Simulation summary

Within MACE-MPA-0 (machine-learned potential), PbCdSe2 (P3m1) is found to have a unit-cell volume (12 atoms) of 418.4 Å³.
Within DFT (r2SCAN), Ca3N2 (C2/m) is found to have a unit-cell volume (Z = 4) of 369.0 Å³.
gaspéite (NiCO3) was studied in B3LYP, where its unit-cell volume (hexagonal axes, Z = 6) equals 278.4 Å³.
Within DFT-PBEsol, rutile-type OsO2 is found to have a unit-cell volume of 63.83 Å³ and a number of atoms in the cell of 6.